formula; space group; method; result
V2WP3; Pmc21; DFT-r2SCAN; "electric field gradient V_zz at W -7.03 ×10²¹ V/m²; asymmetry parameter η of the W EFG tensor 0.36"
intermetallic Tm2Ni2In; P4/mbm, No. 127; isotropic Eliashberg theory in r²SCAN; superconducting T_c within the isotropic approximation to Eliashberg theory 0.0 K